Computed values

Formula  Symmetry  Method  Result
Sr2MnGe2  Cmcm  r2SCAN meta-GGA  unit-cell volume (20 atoms) 521.2 Å³
YMgB5O10  P21/c  r2SCAN meta-GGA  volume of the unit cell (68 atoms) 603.8 Å³
LaMg2H7  P41212  r2SCANh  unit cell volume 382.4 Å³; number of atoms in the cell 40
LaB2C2  P4/mbm  DFT (PBE)  volume of the conventional unit cell 116.2 Å³; number of formula units Z 2